First-principles data

Compound  Space group  Case  Theory  Remark  Result  experiment
CsRbSbF$_{5}$  Amm2  -  GGA-PBEsol  doubtful  hole mass (harmonic mean over directions) 7.780 m_e  -
CaInAlSe$_{4}$  I$\bar{4}$  (100)-plane biaxial strain: +2%  GGA-PBEsol  doubtful  hole mass (harmonic mean over directions) 1.079 m_e  -
HgIn$_{4}$P$_{4}$S  R3m  -  r2SCAN meta-GGA  -  hole mass (harmonic mean over directions) 0.175 m_e  -
Pb$_{2}$Ti$_{3}$O$_{8}$  C2/m  -  HLE16  -  hole mass (harmonic mean over directions) 0.781 m_e  -
cadmoselite (CdSe)  -  [11$\bar{2}$0], [0001] shear strain component = +4.5%  r2SCAN meta-GGA  -  hole mass (harmonic mean over directions) 0.278 m_e; energy relative to the unstrained cell 2.345 meV/atom; shear stress 0.578 GPa  unstrained CdSe (P63mc): hole mass 0.6 m_e (density-of-states)
Li$_{3}$AuSe$_{2}$  R$\bar{3}$c  -  MS-B86bl  -  hole mass (harmonic mean over directions) 0.680 m_e  -
Ga2Si2O7  C2/m  -2.4% uniaxial strain along [001]  r2SCAN meta-GGA  -  hole mass (harmonic mean over directions) 1.572 m_e; energy relative to the unstrained cell 4.989 meV/atom; uniaxial stress, positive in tension -6.087 GPa  -
C$_{17}$H$_{22}$B$_{10}$  P$\bar{1}$  at 2 GPa  r2SCAN+D4  doubtful  hole mass (harmonic mean over directions) 3.184 m_e  -